Computed values

r2SCAN+rVV10 gives PtHgCl5 in C2/c a DOS(EF) of 0.074 per eV per atom.
r2SCAN+rVV10 gives Bi2PtKCs in Pmma an effective mass of electrons of 0.27 m₀.
r2SCAN+U gives Li3NiCO7P in P2_1/m a calculated Eg of 4.34 eV.
r²SCAN gives ordered Cd0.5Zn0.5SiP2 in I-4 (at 600 K) a κL,a of 6.9 W/(m·K), a lattice contribution to the b-axis thermal conductivity of 6.9 W/(m·K) and a c-axis lattice thermal conductivity of 6.6 W/(m·K).
r2SCAN+rVV10 predicts that PaRbCs2Se4 in P2/m has a F_vib(50 K) of 16 meV atom⁻¹, a F_vib(100 K) of 7 meV atom⁻¹, a F_vib(200 K) of -25 meV atom⁻¹, a F_vib(298 K) of -70 meV atom⁻¹, a F_vib(600 K) of -250 meV atom⁻¹ and a F_vib(1000 K) of -549 meV atom⁻¹.
r2SCAN with HSE06 band edges gives a lithium-on-magnesium substitution in double perovskite MgLa2GeO6 (in the growth that favours it most) (remark: further charges may be stable) a formation energy with the Fermi level at midgap of -0.75 eV.
r²SCAN gives ordered CaAuSb0.5As0.5 in P3m1 a shear elastic modulus of 29.3 GPa, an E of 75.2 GPa, a Poisson's ratio ν of 0.29, a ρ_calc of 7.77 g/cm^3, a bulk modulus of elasticity of 49.8 GPa and a Ranganathan–Ostoja-Starzewski anisotropy index of 0.83.
PBEsol+DMFT predicts that Al5Mn2Mg in I4/mmm has a largest lasting magnetic moment of any d shell in the paramagnetic regime of 2.153 μB and a max. instantaneous d moment of 2.697 μB.
HSE06 + spin-orbit coupling gives SiGe (75% Ge)/Si on Si(001) an electron barrier from Si0.25Ge0.75 into Si of -0.272 eV, a hole barrier from Si0.25Ge0.75 into Si of 0.786 eV, a calculated band gap of Si0.25Ge0.75 of 0.608 eV and a calculated band gap of Si of 1.12 eV.
HSE06+D3 gives boron nitride in Fmm2 a calculated Eg of 4.77 eV. In experiments on BN (hexagonal, P63/mmc), the band gap is 5.8 eV (direct).
HSE06 + spin-orbit coupling predicts that In0.0625Al0.4375Ga0.5N/InGaN (6.25% In) on GaN(0001) (remark: this method failed a lab check: barrier for holes) has a hole barrier from In0.0625Al0.4375Ga0.5N into In0.0625Ga0.9375N of -0.375 eV.
r2SCAN+rVV10 predicts that Hg2O(NO3) in P21/c has a Pugh's ratio B/G of 3.87, a longitudinal speed of sound of 2.79 km s⁻¹, a sound velocity vT (shear mode) of 1.22 km s⁻¹, a vm of 1.38 km s⁻¹, a θ_Debye of 168 K and a minimum lattice thermal conductivity of 0.49 W/(m·K).
r²SCAN predicts that Ga13Ta5 in Cmmm has an ε2^inter(3 eV) of 25 and an ε2^inter(5 eV) of 18.
r2SCAN+U gives ReNiAcO6 in P312 a magnetic Curie temperature of 1.0 K, a magnetic transition temperature (MFA) of 2.0 K, a paramagnetic Curie temperature θp of 2.0 K and an energy span of the magnon dispersion of 0.84 meV.
r²SCAN gives SnAu2Sb in R-3m a shear elastic modulus of 18.7 GPa, an E of 52.3 GPa, a Poisson's ratio ν of 0.40, a ρ_calc of 11.4 g/cm^3, a bulk modulus of elasticity of 86.8 GPa and a Ranganathan–Ostoja-Starzewski anisotropy index of 9.7.
r2SCAN+rVV10 shifted to the HSE06 gap predicts that HfSrTe3 in C2/m has a calculated onset energy in excess of the band gap Eg of 0.63 eV, an E_onset (direct absorption, α = 10/μm) of 2.11 eV, a direct-transition absorption coefficient α(589 nm) of 9.8 per μm and a photovoltaic efficiency limit of a 0.5 μm film from direct optical transitions of 14.7 %.
r²SCAN gives Ga4Ir3Sr in P4/mmm a calculated Eg of 0.00 eV.
PBEsol gives AlSn5Co6 in Cmmm a net magnetic moment μ of 0.33 μ_B/atom.
r2SCAN+rVV10 with HSE06 band edges gives P-6m2 TaN(10-11) on R-3m RbPrSe2(0001) (remark: this method failed a lab check: a barrier's change between two metals on one substrate; 4f levels left out) an Ec − EF at the interface of 2.38 eV and an EF − Ev at the interface of 0.14 eV.
MACE-MPA-0 (machine-learned potential) gives In2CuAgAu2 in C2 an average volume per atom of 19.2 Å3/atom.
r²SCAN predicts that GaTaMn2 in P4/mmm has a N(EF) with SOC of 0.50 per eV per atom.
r2SCAN with HSE06 band edges predicts that an oxygen-on-nitrogen substitution in NbMg2LaN4 in Pmn2_1 (site 4b at 0.22 0.66 0.61) (remark: further charges may be stable) has a FWHM at 300 K of the luminescence from hole capture by a centre of charge 0 of 0.56 eV.
PBEsol gives GaCo3Zr2 in P6_3/mmc (compare: mixture) a PBEsol equilibrium volume of 13.83 Å3/atom, an energy of formation ΔEf (GGA-PBEsol) of -0.480 eV per atom and a maximum local magnetic moment (PBEsol) of 0.00 μB.
AM05 gives FeSi-type manganese monosilicide a formation energy from the elements of -0.61 eV per atom. In the lab, MnSi (P213) shows a formation enthalpy of -58.8 kJ/mol (298 K).